triclinic Li2AgMnBr6 (space group P1, no. 1) was studied in DFT-HSE06, where its largest absolute integrated magnetization in any Mn atomic sphere equals 4.39 μB and its largest absolute integrated magnetization in any Ag atomic sphere equals 0.23 μB. Within DFT-r2SCAN, a neutral vacancy on the gallium sublattice (V_Ga) in hexagonal MgAuGa (space group P-62m, no. 189) (Ga-rich) is found to have an unrelaxed defect formation energy of 1.12 eV. Conduction-band electrons in cubic Cs2NaErF6 (space group Fm-3m, no. 225) was studied in DFT-HSE06, where its thermoelectric power at 300 K and a carrier density of 1e+18 cm⁻³ equals -390 uV/K, its thermoelectric power at 300 K and a carrier density of 1e+19 cm⁻³ equals -201 uV/K and its thermoelectric power at 300 K and a carrier density of 1e+20 cm⁻³ equals -62 uV/K. Mobile holes (h⁺) in cubic perovskite praseodymium aluminate was studied in r²SCAN with spin–orbit coupling, where its thermoelectric power at 300 K and a carrier density of 1e+18 cm⁻³ equals 642 uV/K, its thermoelectric power at 300 K and a carrier density of 1e+19 cm⁻³ equals 444 uV/K, its thermoelectric power at 300 K and a carrier density of 1e+20 cm⁻³ equals 252 uV/K and its thermoelectric power at 300 K and a carrier density of 1e+21 cm⁻³ equals 97 uV/K.